Simulation summary

Crystal	Space group	Method	Remark	Result
Au4Be3	R3	r2SCAN meta-GGA	-	net magnetization 0.00 Bohr magnetons per atom
PbTiO3/CaHfO3 on CaHfO3(001)	-	a dielectric-dependent hybrid with spin–orbit coupling	this method failed a lab check: barrier for electrons	CBO (second layer − the first layer) 2.852 eV
Ca2Co4Ge3P	P4mm	r2SCAN+rVV10	the magnetic order is undecided	largest local moment 0.54 Bohr magnetons; saturation magnetisation μ_0M_s 0.07 T; magnitude of the spin polarization at the Fermi level 20 %; FM stabilisation energy against the most favourable competing order 0.0 meV per magnetic atom
Ni3SiP	Pmc21	r2SCAN meta-GGA	-	reflectance at 450 nm 51 %; reflectance at 550 nm 56 %; reflectance at 633 nm 57 %; reflectance at 650 nm 57 %